DFT results

Al₁₀Nb (Fd3̄m, cubic)
functional: r2SCAN meta-GGA
ε2 at 0.5 eV excluding the intraband (Drude) term: 76
ε2 at 0.75 eV excluding the intraband (Drude) term: 65
ε2 at 1 eV excluding the intraband (Drude) term: 68
ε2 at 1.25 eV excluding the intraband (Drude) term: 66
ε2 at 1.5 eV excluding the intraband (Drude) term: 50
ε2 at 2 eV excluding the intraband (Drude) term: 33

TiTa5 (P21/m)
functional: r2SCAN meta-GGA
ε2 at 0.5 eV excluding the intraband (Drude) term: 137
ε2 at 0.75 eV excluding the intraband (Drude) term: 38
ε2 at 1 eV excluding the intraband (Drude) term: 19
ε2 at 1.25 eV excluding the intraband (Drude) term: 13
ε2 at 1.5 eV excluding the intraband (Drude) term: 9.5
ε2 at 2 eV excluding the intraband (Drude) term: 6.4

Ni₅YB₂ (Immm, orthorhombic)
functional: r2SCAN meta-GGA
ε2 at 0.5 eV excluding the intraband (Drude) term: 46
ε2 at 0.75 eV excluding the intraband (Drude) term: 42
ε2 at 1 eV excluding the intraband (Drude) term: 50
ε2 at 1.25 eV excluding the intraband (Drude) term: 42
ε2 at 1.5 eV excluding the intraband (Drude) term: 34
ε2 at 2 eV excluding the intraband (Drude) term: 21

AlGa₂ZnCa (I4̄m2, tetragonal)
functional: r2SCAN meta-GGA
ε2 at 0.5 eV excluding the intraband (Drude) term: 11
ε2 at 0.75 eV excluding the intraband (Drude) term: 15
ε2 at 1 eV excluding the intraband (Drude) term: 14
ε2 at 1.25 eV excluding the intraband (Drude) term: 20
ε2 at 1.5 eV excluding the intraband (Drude) term: 18
ε2 at 2 eV excluding the intraband (Drude) term: 22

LaY2SnC (P4/mmm)
functional: r2SCAN meta-GGA
ε2 at 3 eV excluding the intraband (Drude) term: 15
ε2 at 5 eV excluding the intraband (Drude) term: 7.7

ZnNi₆Ta (P4/mmm, tetragonal)
functional: r2SCAN meta-GGA
ε2 at 3 eV excluding the intraband (Drude) term: 17
ε2 at 5 eV excluding the intraband (Drude) term: 8.2

ScHfPd2 (P4/mmm)
functional: r2SCAN meta-GGA
ε2 at 3 eV excluding the intraband (Drude) term: 3.8
ε2 at 5 eV excluding the intraband (Drude) term: 13

Y3ZnIn3Ge2 (P-62m)
functional: r2SCAN meta-GGA
ε2 at 3 eV excluding the intraband (Drude) term: 22
ε2 at 5 eV excluding the intraband (Drude) term: 5.9

Ag₂Mg₉La₃ (Immm, orthorhombic)
functional: r2SCAN meta-GGA
ε2 at 3 eV excluding the intraband (Drude) term: 8.4
ε2 at 5 eV excluding the intraband (Drude) term: 3.8

Al₃Pt₄Y₂Ge (P4̄m2, tetragonal)
functional: r2SCAN meta-GGA
ε2 at 3 eV excluding the intraband (Drude) term: 9.5
ε2 at 5 eV excluding the intraband (Drude) term: 8.0

PtPd₉Ti₂ (P4/mmm, tetragonal)
functional: r2SCAN meta-GGA
ε2 at 0.5 eV excluding the intraband (Drude) term: 52
ε2 at 0.75 eV excluding the intraband (Drude) term: 37
ε2 at 1 eV excluding the intraband (Drude) term: 48
ε2 at 1.25 eV excluding the intraband (Drude) term: 58
ε2 at 1.5 eV excluding the intraband (Drude) term: 53
ε2 at 2 eV excluding the intraband (Drude) term: 36

InCuNiSr (R3m, rhombohedral)
functional: r2SCAN meta-GGA
ε2 at 3 eV excluding the intraband (Drude) term: 5.9
ε2 at 5 eV excluding the intraband (Drude) term: 3.6